DFT results

| Compound | Symmetry | lab value | Functional | Remark | Formation energy [eV/atom] |
|---|---|---|---|---|---|
| V<sub>2</sub>Ru<sub>3</sub>Ir<sub>3</sub> | P-6m2, hexagonal | - | r2SCAN | - | -0.36 |
| MgHg<sub>2</sub>Te<sub>3</sub> | Cc, monoclinic | - | r2SCAN+D3(BJ) | - | -0.45 |
| MgTi2In2 | P4/mbm | - | r2SCAN | - | -0.05 |
| KAgF<sub>3</sub> | Pnma, orthorhombic | - | r2SCAN | - | -2.05 |
| Ta<sub>2</sub>VRu<sub>3</sub> | P6<sub>3</sub>/mmc, hexagonal | - | MS-PBEl | doubtful: it includes the strain energy of another functional's geometry | -0.26 |
| Hg3Mg2Zn2Se7 | P1 | - | SOGGA | doubtful: it includes the strain energy of another functional's geometry | -0.56 |
| Cs3NaU3Se8 | R-3m | - | r2SCAN+rVV10 | - | -1.56 |
| pyrite-type NiSe<sub>2</sub> | - | formation enthalpy -108.78 kJ/mol | BEEF-vdW | - | -0.18 |
| SrAg<sub>2</sub>F<sub>8</sub> | I422, tetragonal | - | r2SCAN | - | -2.05 |
| Ti<sub>2</sub>C | P4<sub>2</sub>/mnm, tetragonal | - | r2SCAN | - | -0.78 |
| MnSnS<sub>4</sub> | P2/m, monoclinic | - | r2SCAN+rVV10 | - | -0.61 |
| MgCd<sub>2</sub>S<sub>3</sub> | Cmc2<sub>1</sub>, orthorhombic | - | WC | doubtful: it includes the strain energy of another functional's geometry | -0.94 |
| Cu<sub>6</sub>AlSn | P-6m2, hexagonal | - | LAK | doubtful: it includes the strain energy of another functional's geometry | -0.01 |
| CeSi | Pnma | - | rVV10 | - | -0.59 |
| TiP<sub>3</sub>N<sub>6</sub> | P2<sub>1</sub>/c, monoclinic | - | r2SCAN+rVV10 | - | -0.78 |
| MgFeVO<sub>4</sub> | P4<sub>1</sub>, tetragonal | - | r2SCAN+U | - | -2.39 |
| Hg<sub>4</sub>MgSe<sub>2</sub>Te<sub>3</sub> | R3m, rhombohedral | - | HSE06 | doubtful: it includes the strain energy of another functional's geometry | -0.47 |
| Bi<sub>2</sub>AlSe<sub>2</sub>BrCl<sub>4</sub> | P-1, triclinic | - | r2SCAN+rVV10 | - | -1.18 |
| K2Cu2ThTe4 | C2/m | - | r2SCAN+rVV10 | - | -1.00 |
| Ti2Cr4Si5 | Ibam | - | r2SCAN | - | -0.48 |
| HfMn<sub>4</sub>Zn | F-43m, cubic | - | LAK | doubtful: it includes the strain energy of another functional's geometry | 0.62 |
| CaLaNb<sub>2</sub>O<sub>6</sub> | R32, rhombohedral | - | MS-PBEl | - | -2.73 |
| W2Mn3Fe | R-3m | - | r2SCAN | - | 0.14 |
| Na<sub>2</sub>RhP<sub>2</sub> | P4/mbm, tetragonal | - | r2SCAN | - | -0.69 |